Formula & Symmetry & System & Method & Result \\
\hline
ScHf₃N₄ & Pm3̄m, cubic & compare: mixture & DFT-LDA & V_0 (LDA) 11.04 Å³ per atom; energy of formation ΔE_f (DFT-LDA) -2.210 eV atom⁻¹ \\
C₁₃H₁₆N₂O₉ & P2₁, monoclinic & - & r2SCAN+rVV10 & electron effective mass along b 47 m0 \\
ScC & Pnma & - & G0W0 from r2SCAN & inelastic lifetime τ of 2 eV electrons in the G0W0 approximation 4.1 fs; G0W0 electron inelastic mean free path at 2 eV 1.3 nm; G0W0 electron inelastic mean free path at 5 eV 0.3 nm \\
Sc₆MgSb₂ & P6̄2m, hexagonal & - & DFT (r2SCAN) & interband ε_2 averaged over 800–2500 nm 26 \\